AlCa₂Zn₃ (Cm), (010) slab, film thickness 4.5 Å
functional: PBEsol
surface energy: 1.01 J/m²

O₃PrSc (Pnma), (100) slab
functional: r2SCAN
surface energy: 1.34 J/m²

AlTa₃ (Cmcm), (010) slab
functional: r2SCAN+rVV10
surface energy: 2.63 J/m²

BeSi₂Y (Cmcm), (111) slab
functional: r2SCAN+rVV10
surface energy: 1.10 J/m²

akimotoite (MgO₃Si), (10-11) slab, O termination above Si
functional: r2SCAN
surface energy: 1.30 J/m²

Ba₂IrO₄ (I4/mmm), (001) slab, O termination above Ba
functional: r2SCAN
surface energy: 0.42 J/m²

B₄La₂O₉ (P-1), (010) slab
functional: r2SCAN
surface energy: 0.83 J/m²

Rh₂Sr₁₃ (P-1), (10-3) slab, Sr termination above Sr₁₁Rh₂
functional: r2SCAN
surface energy: 0.41 J/m²

ZnBe2Te3 (Imm2), (312) surface
functional: r2SCAN+rVV10
surface energy: 0.52 J/m²

Ga₂MgN₄Sn (I-42m), (102) slab
functional: r2SCAN+rVV10
surface energy: 2.08 J/m²

colquiriite-type CaF₆FeLi, (10-12) slab
functional: r2SCAN
surface energy: 0.62 J/m²

zinc blende HgS, (100) slab
functional: r2SCAN+rVV10
surface energy: 0.31 J/m²

SSe₅ (P2/c), (101) slab
functional: r2SCAN+rVV10
surface energy: 0.19 J/m²

AuRb (F-43m), (210) slab
functional: r2SCAN+rVV10
remark: may be polar
surface energy: 0.07 J/m²

monoclinic beta-MoO₃, (102) slab
functional: r2SCAN
surface energy: 0.29 J/m²

Sr5Sn2P6 (Pbam), (100) surface
functional: r2SCAN+rVV10
surface energy: 0.68 J/m²

Hf2MoZn2 (Cmmm), (100) surface, 3.6 Å film
functional: HSE06
remark: doubtful: it includes the strain energy of another functional's geometry
surface energy: 1.82 J/m²

IrNaS₂ (P-3m1), (11-20) slab, film thickness 5.4 Å
functional: HSE06
remark: doubtful: it includes the strain energy of another functional's geometry
surface energy: 1.30 J/m²

Hf4GaC2 (P63/mmc), (10-10) surface
functional: r2SCAN
surface energy: 2.18 J/m²

MgPd₅ (Cmmm), (131) slab, MgPd₅ termination above MgPd₅
functional: r2SCAN
surface energy: 1.46 J/m²

SZnZr₃ (Cmcm), (001) slab
functional: r2SCAN
surface energy: 1.65 J/m²

Ge₉Pd₂₅ (P-3), (2-1-11) slab
functional: r2SCAN+rVV10
surface energy: 1.74 J/m²

Ag₃Ni₄O₁₂Sc (Im-3), (100) slab
functional: r2SCAN
surface energy: 1.72 J/m²

YSc2Mg6 (P6/mmm), (0001) surface, ending in half a plane of YSc2 over 6 Mg
functional: r2SCAN
surface energy: 1.06 J/m²

Cu₄InSc (F-43m), (110) slab, a half-occupied layer of Cu termination above ScCu₂In
functional: r2SCAN
surface energy: 1.68 J/m²

CuAu-I-type AsGa₂Sb, (112) slab, AsGa2Sb termination above AsGa2Sb
functional: r2SCAN+rVV10
surface energy: 0.71 J/m²

AuH₃Rb (I4/mmm), (213) slab
functional: r2SCAN+rVV10
surface energy: 0.37 J/m²

TiTe5 (Cmcm), (010) surface, ending in 2 Te over Te
functional: r2SCAN+rVV10
surface energy: 0.15 J/m²

wurtzite-stannite Cu₂HgS₄Si, (230) slab
functional: r2SCAN+rVV10
remark: perhaps lowered by a distortion
surface energy: 0.48 J/m²

BaPt5Ge2 (Immm), (001) surface
functional: r2SCAN
surface energy: 1.07 J/m²

cubic Ag₂O (Pn-3m), (111) slab, O termination above 4 Ag
functional: r2SCAN
surface energy: 0.54 J/m²

CuNi₅ (P4/mmm), (110) slab, film thickness 5.2 Å
functional: r2SCAN
surface energy: 2.46 J/m²